N on S's site in Ag2HgSiS4 [I-42m] (in the growth that favours it most) was studied in r2SCAN with HSE06 band edges, where its defect formation energy E^f for a mid-gap Fermi level equals 2.87 eV. Within PBEsol+DMFT, WTi2IrO8 [#35] (-0.75% uniaxial strain parallel to [001]) is found to have a max. long-lived d moment (PM state) of 0.069 μB, a largest instantaneous d-shell magnetic moment of 1.186 μB and a ratio of the quasiparticle effective mass to the band mass of 1.023. Within r2SCAN, Cs3TmF6 [P-1] is found to have a formation energy of -3.6 eV/atom. Within HSE06+SOC, electrons in CuVO4 [Imma] is found to have a maximum PF/τ at 300 K of 26 ×10¹⁰ W/(m K² s), a maximum PF/τ at 600 K of 38 ×10¹⁰ W/(m K² s) and a maximum PF/τ at 900 K of 42 ×10¹⁰ W/(m K² s). TlHCl2 [#11] was studied in rev-vdW-DF2 (remark: without LO-TO splitting), where its highest optical phonon frequency at Γ equals 2338 1/cm. Within r2SCAN, ordered Ba0.5Sr0.5O2 [#12] is found to have an energy above the ground-state hull of 37 meV/atom, an energy of cohesion of 4.59 eV/atom and a density ρ of 5.13 g cm⁻³. Within rev-vdW-DF2, Sn2PtS6 [P-3m1] is found to have a formation energy of -0.5 eV/atom. Ca2ZnBiAs [#11] was studied in r2SCAN+SOC, where its r2SCAN+SOC band gap equals 0.35 eV. the ML PtS2/Hf (10-10) interface was studied in r2SCAN+rVV10 with HSE06 band edges (remark: the sheet didn't stay whole; this method failed a lab check: a barrier's change between two contacts, against spectra), where its electron Schottky barrier equals 2.179 eV and its hole Schottky barrier equals 0.471 eV. Within r2SCAN, Zr3Fe7B2 [#166] is found to have a shortest Fe–B bond length of 2.10 Å, a distance between nearest iron atoms of 2.49 Å, a shortest Zr–B bond length of 2.88 Å and a shortest Zr–Fe bond length of 2.92 Å. La4SnAs2S [#10] was studied in r2SCAN+rVV10, where its second-order elastic constant C11 equals 116 GPa, its second-order elastic constant C12 equals 36.7 GPa, its second-order elastic constant C13 equals 46.3 GPa, its second-order elastic constant C22 equals 108 GPa, its second-order elastic constant C23 equals 51.6 GPa and its second-order elastic constant C33 equals 101 GPa. Within r2SCAN+rVV10, Fr4ZrSe4 [I-42m] is found to have a m*_DOS (electrons) of 0.43 m0, an effective density of states at the conduction band edge at 300 K of 7e+18 cm^-3, a ΔE to next CB of 0.46 eV, an effective mass of a hole (m*h) of 2.5 m0, an effective hole mass for density of states calculations of 5.0 m0 and a valence-band effective DOS at 300 K of 2.8e+20 cm^-3. PbTiO4 [#109] was studied in r2SCAN, where its bulk modulus under hydrostatic loading equals 178 GPa. Cu (100)/InGaP2 (001) [zincblende (100)] was studied in r2SCAN+rVV10, where its minimum distance across the interface d_min equals 2.28 Å and its dipole potential step across the interface equals -0.00930 eV. CH5MnO4P [Pnma] was studied in r2SCAN+rVV10, where its energy above the ground-state hull equals 40 meV/atom, its energy of cohesion equals 4.44 eV/atom and its density ρ equals 2.35 g cm⁻³. Within SOGGA, Cr2Co3Ir3 [#69] (+2.25% uniaxial strain parallel to [100]) (remark: doubtful) is found to have a total magnetic moment per atom of 0.0 μ_B/atom.